Computed values

BaV3O8 [P21/m, no. 11]; r²SCAN+U; molar heat capacity at constant volume at 50 K: 47 J/(mol K); molar heat capacity at constant volume at 100 K: 107 J/(mol K); molar heat capacity at constant volume at 200 K: 182 J/(mol K); molar heat capacity at constant volume at 298 K: 222 J/(mol K); molar heat capacity at constant volume at 600 K: 271 J/(mol K); molar heat capacity at constant volume at 1000 K: 288 J/(mol K)
Mg8In3Ga2 [Cmmm, no. 65]; DFT (r2SCAN); ΔE_hull: 43 meV per atom; cohesive energy (E_coh): 2.15 eV/atom; D(E_F): 0.28 per eV per atom; unrenormalized Sommerfeld coefficient γ_0: 8.7 mJ/(mol K²); density: 3.73 g/cc
ZrNbFe [P4/mmm], 1 + 1 superlattice; PBEsol+DMFT; electronic heat capacity coefficient: 10.599 mJ/(mol K²)
HfFeIrIn [F-43m]; PBEsol+DMFT; electronic heat capacity coefficient: 2.680 mJ/(mol K²)
Mg5In2Sn [I4/mmm, no. 139]; DFT (r2SCAN); ΔE_hull: 55 meV per atom; cohesive energy (E_coh): 2.20 eV/atom; D(E_F): 0.38 per eV per atom; unrenormalized Sommerfeld coefficient γ_0: 7.28 mJ/(mol K²); density: 4.34 g/cc; formation energy with SOC: -0.126 eV/atom
Hf4Ru5Sn [P4/mmm, no. 123]; DFT (r2SCAN); ΔE_hull: 55 meV per atom; cohesive energy (E_coh): 6.76 eV/atom; D(E_F): 0.13 per eV per atom; unrenormalized Sommerfeld coefficient γ_0: 3.1 mJ/(mol K²); density: 13.26 g/cc; formation energy with SOC: -0.744 eV/atom
Ba6AsP2 [C2/m, no. 12]; r²SCAN+rVV10; ΔE_hull: 30 meV per atom; cohesive energy (E_coh): 3.67 eV/atom; D(E_F): 0.10 per eV per atom; unrenormalized Sommerfeld coefficient γ_0: 2.07 mJ/(mol K²); density: 3.61 g/cc
Y2IrCu3Ge4 [P-4m2, no. 115]; DFT (r2SCAN); ΔE_hull: 75 meV per atom; cohesive energy (E_coh): 4.81 eV/atom; D(E_F): 0.35 per eV per atom; unrenormalized Sommerfeld coefficient γ_0: 8.2 mJ/(mol K²); density: 8.32 g/cc; formation energy with SOC: -0.549 eV/atom
LaCuAl [P21/c, no. 14]; DFT (r2SCAN); ΔE_hull: 17 meV per atom; cohesive energy (E_coh): 4.18 eV/atom; D(E_F): 0.74 per eV per atom; unrenormalized Sommerfeld coefficient γ_0: 5.22 mJ/(mol K²); density: 5.77 g/cc
Fe2PtAl3 [P4/mmm, no. 123]; PBEsol+DMFT; electronic heat capacity coefficient: 19.062 mJ/(mol K²)
MgFe5 [F-43m]; DFT (r2SCAN); ΔE_hull: 194 meV per atom; cohesive energy (E_coh): 3.98 eV/atom; D(E_F): 1.35 per eV per atom; unrenormalized Sommerfeld coefficient γ_0: 19.14 mJ/(mol K²); density: 6.34 g/cc
Co2ZnSi [Fm-3m, no. 225]; DFT (r2SCAN); ΔE_hull: 31 meV per atom; cohesive energy (E_coh): 4.14 eV/atom; D(E_F): 0.30 per eV per atom; unrenormalized Sommerfeld coefficient γ_0: 2.84 mJ/(mol K²); density: 8.11 g/cc
La15Ge9O [P63mc, no. 186]; DFT (r2SCAN); ΔE_hull: 33 meV per atom; cohesive energy (E_coh): 4.90 eV/atom; D(E_F): 0.58 per eV per atom; unrenormalized Sommerfeld coefficient γ_0: 34.0 mJ/(mol K²); density: 6.27 g/cc
PtAu2Zn7 [P3m1, no. 156]; DFT (r2SCAN); ΔE_hull: 50 meV per atom; cohesive energy (E_coh): 2.53 eV/atom; D(E_F): 0.26 per eV per atom; unrenormalized Sommerfeld coefficient γ_0: 6.2 mJ/(mol K²); density: 10.49 g/cc; formation energy with SOC: -0.248 eV/atom
Mg3RhAg2 [P4/mmm, no. 123], (101) surface plane, film thickness 9.1 Å; PBEsol+DMFT; electronic heat capacity coefficient: 5.724 mJ/(mol K²)
TlCuMnBr6 [P312, no. 149]; r²SCAN+U+rVV10; ΔE_hull: 70 meV per atom; D(E_F): 0.29 per eV per atom; unrenormalized Sommerfeld coefficient γ_0: 6.12 mJ/(mol K²); density: 5.46 g/cc; formation energy with SOC: -0.717 eV/atom
SrAu5Ga [I-4m2, no. 119]; DFT (r2SCAN); ΔE_hull: 27 meV per atom; cohesive energy (E_coh): 3.55 eV/atom; D(E_F): 0.31 per eV per atom; unrenormalized Sommerfeld coefficient γ_0: 5.18 mJ/(mol K²); density: 13.68 g/cc; formation energy with SOC: -0.440 eV/atom
TlP5 [Pmc21, no. 26]; r²SCAN+rVV10, harmonic, at constant volume; harmonic heat capacity C_V at 298 K (r2SCAN): 129.0 J/(mol K)
Rh8Sn [I4/mmm]; DFT (r2SCAN); ΔE_hull: 56 meV per atom; cohesive energy (E_coh): 5.27 eV/atom; D(E_F): 1.29 per eV per atom; unrenormalized Sommerfeld coefficient γ_0: 27.36 mJ/(mol K²); density: 12.09 g/cc; formation energy with SOC: -0.072 eV/atom
NiTeSe2 [P1]; DFT (r2SCAN); ΔE_hull: 101 meV per atom; cohesive energy (E_coh): 3.14 eV/atom; D(E_F): 0.26 per eV per atom; unrenormalized Sommerfeld coefficient γ_0: 2.48 mJ/(mol K²); density: 6.32 g/cc; formation energy with SOC: -0.142 eV/atom
KAuO [I4/mmm, no. 139]; DFT (r2SCAN); phonon entropy at 50 K: 17.1 J/(mol K); phonon entropy at 100 K: 41.7 J/(mol K); phonon entropy at 200 K: 77.7 J/(mol K); phonon entropy at 298 K: 102.9 J/(mol K); phonon entropy at 600 K: 151.5 J/(mol K); phonon entropy at 1000 K: 189.0 J/(mol K)
Ca2PtAl3 [P63/mmc, no. 194]; DFT (r2SCAN); ΔE_hull: 0.0 meV per atom; cohesive energy (E_coh): 4.18 eV/atom; D(E_F): 0.39 per eV per atom; unrenormalized Sommerfeld coefficient γ_0: 5.58 mJ/(mol K²); density: 5.00 g/cc; formation energy with SOC: -0.742 eV/atom
Sr3Cu4Sn4 [I-43m]; DFT (r2SCAN); ΔE_hull: 119 meV per atom; cohesive energy (E_coh): 3.43 eV/atom; D(E_F): 0.44 per eV per atom; unrenormalized Sommerfeld coefficient γ_0: 11.3 mJ/(mol K²); density: 6.25 g/cc; formation energy with SOC: -0.341 eV/atom
LiDySe2 [R-3m]; DFT (r2SCAN); phonon entropy at 50 K: 17.6 J/(mol K); phonon entropy at 100 K: 55.2 J/(mol K); phonon entropy at 200 K: 112.8 J/(mol K); phonon entropy at 298 K: 150.4 J/(mol K); phonon entropy at 600 K: 218.4 J/(mol K); phonon entropy at 1000 K: 269.2 J/(mol K)